Simulation summary

## Al₅Ga₃N₄As₄ (#160)
r2SCAN results
volume of the unit cell (hexagonal axes): 777.7 Å³
number of formula units Z: 3

## Hf₂SnTiO₈ (#35)
PBEsol results
volume of the unit cell: 284.9 Å³
number of atoms in the cell: 24

## MgPd₄O₈ (#166)
HSE06 results
volume of the unit cell (hexagonal axes): 483.9 Å³
number of formula units Z: 3

## Pb₂Ge₃ (#160)
r2SCAN results
volume of the unit cell (hexagonal axes): 900.9 Å³
number of formula units Z: 6

## cobalt(II,III) sulfide (#227)
PBE results
volume of the unit cell (56 atoms): 802.3 Å³

## CsIn₂GaTh₃Te₃ (#12)
r2SCAN+rVV10 results
volume of the unit cell (40 atoms): 1424 Å³
volume per atom: 35.61 Å³

## Gd₃Cu₂ZnSb₄ (#122)
r2SCAN results
volume of the unit cell: 909.6 Å³
number of formula units Z: 4

## LiBa₄Pa₃S₁₂ (#229)
r2SCAN+rVV10 results
volume of the unit cell: 1108 Å³
number of atoms in the cell: 40
volume per atom: 27.70 Å³

## Sc₂ZrB₆ (#191)
r2SCAN results
volume of the unit cell (9 atoms): 91.17 Å³

## Li₃Cu₃V₂O₈ (#6)
r2SCAN results
volume of the unit cell (Z = 1): 176.3 Å³

## PbMnF₆ (#148)
SevenNet-0 (machine-learned potential) results
volume of the unit cell (hexagonal axes, 24 atoms): 409.2 Å³
volume per atom: 17.05 Å³

## CsFe₃W₂O₁₁ (#150)
r2SCAN+U results
volume of the unit cell: 279.6 Å³
number of atoms in the cell: 17

## PdGa2 (Fm-3m)
r2SCAN results
volume of the unit cell: 207.6 Å³
number of atoms in the cell: 12

## NaSrTiBiO₆ (#216)
r2SCAN results
volume of the unit cell (Z = 4): 516.6 Å³
volume per atom: 12.91 Å³

## MgIr₃ (#44)
r2SCAN results
volume of the unit cell (8 atoms): 115.1 Å³

## AgMnInF₆ (#150)
PBE+U results
volume of the unit cell: 414.2 Å³
number of atoms in the cell: 27

## gallium(I) chloride (#63)
HSE06+D3(BJ) results
remark: doubtful: it relaxed to a cell whose proportions differ from the given one's by over 8%
volume of the unit cell (Z = 4): 201.6 Å³

## K3NaN4Cl2 (Cm)
HSE06 results
volume of the unit cell: 450.2 Å³
number of atoms in the cell: 20

## Ga₃AlN₂Sb₂ (#25)
PET-OMAD-S (machine-learned potential) results
volume of the unit cell: 147.1 Å³
number of atoms in the cell: 8

## Tl2Cr3VO8 (R-3m)
PBE+U results
volume of the unit cell (hexagonal axes): 546.0 Å³
number of atoms in the cell: 42

## SrMgAlSn₂ (#119)
r2SCAN results
volume of the unit cell: 271.0 Å³
number of formula units Z: 2
volume per atom: 27.10 Å³

## Sn₃PO₄F₃ (#146)
vdW-DF-cx results
volume of the unit cell (hexagonal axes): 525.1 Å³
number of formula units Z: 3
volume per atom: 15.91 Å³

## In₂Al₈P₅Sb₄As (#8)
PBEsol results
volume of the unit cell (40 atoms): 1012 Å³

## Mg₂Ag₆B (#225)
rSCAN results
volume of the unit cell (Z = 4): 602.5 Å³